## Ru2MnBa3O9 [P-3m1]
r²SCAN+U results
vibrational free energy (50 K): 55 meV/atom
vibrational free energy (100 K): 53 meV/atom
vibrational free energy (200 K): 41 meV/atom
vibrational free energy (298 K): 21 meV/atom
vibrational free energy (600 K): -79 meV/atom
vibrational free energy (1000 K): -268 meV/atom